Computed values

We ran DFT (r2SCAN) on the (010) surface of LiMgAsO4 in Pnma (ending in half a plane of Li over O) and found that its outer atoms move out from slab middle (Li) is -0.08 Å.

When the (0001) surface of BaSrAg2P2 in P-3m1 (ending in half a plane of Sr over AgP) is calculated with r2SCAN+rVV10 (remark: The ionisation energy lies outside the usual range, so it may be wrong), the outer atoms move out from slab middle (Sr) is -0.37 Å.

When the (0001) surface of CdI2-type VI2 in P-3m1 (ending in I over V) is calculated with r2SCAN+U+rVV10, the outer atoms move out from slab middle (I) is 0.02 Å.

We ran DFT (r2SCAN) on tetragonal Rh2CoSn(1 0 1) in #139 (terminated by a half-occupied layer of Co over Rh) and found that its outer atoms move out from slab middle (Co) is -0.28 Å.

When orthorhombic LaPdGa(1 0 0) in #62 (terminated by Pd over Ga) is calculated with DFT (r2SCAN), the outer atoms move out from slab middle (Pd) is -0.33 Å.

When orthorhombic La2CrN4(0 0 1) in #62 (terminated by La over 2 N) is calculated with DFT (r2SCAN), the outer atoms move out from slab middle (La) is -0.21 Å.

When the (001) surface of Ta3As in C2/c (ending in Ta over Ta and Ta) is calculated with DFT (r2SCAN), the outer atoms move out from slab middle (Ta) is -0.38 Å.

When monoclinic KVO2(SO4)·3H2O(1 0 0) in #4 (terminated by O over H, 2 O and S) is calculated with DFT (r2SCAN), the outer atoms move out from slab middle (O) is -0.04 Å.

We ran DFT (r2SCAN) on orthorhombic MgPtAl(0 0 1) in #62 (terminated by Mg over Pt) and found that its outer atoms move out from slab middle (Mg) is -0.13 Å.

We ran DFT (r2SCAN) on monoclinic La2SiO5(1 0 -1) in #14 (terminated by O over O and La) and found that its outer atoms move out from slab middle (O) is -0.21 Å.

When hexagonal NiGe(10-11) in #194 (terminated by a half-occupied layer of Ni over Ge) is calculated with DFT (r2SCAN), the outer atoms move out from slab middle (Ni) is -2.15 Å.

We ran DFT (r2SCAN) on orthorhombic NbRhGe(0 0 1) in #62 (terminated by Rh over Ge) and found that its outer atoms move out from slab middle (Rh) is -0.20 Å.

When the (100) surface of MnGa3 in P42/mnm (ending in half a plane of Ga over Mn) is calculated with DFT (r2SCAN), the outer atoms move out from slab middle (Ga) is -0.97 Å.

We ran DFT (r2SCAN) on the (100) surface of Ca4As2S in I-42d (ending in half a plane of S over 2 Ca) and found that its outer atoms move out from slab middle (S) is -0.20 Å.

When hexagonal Nd3CuSnS7(10-10) in #173 (terminated by S over S and Nd) is calculated with DFT (r2SCAN), the outer atoms move out from slab middle (S) is -0.14 Å.

When orthorhombic Bi6Cr2O15(1 0 0) in #37 (terminated by a half-occupied layer of O over O and O) is calculated with DFT (r2SCAN), the outer atoms move out from slab middle (O) is 0.04 Å.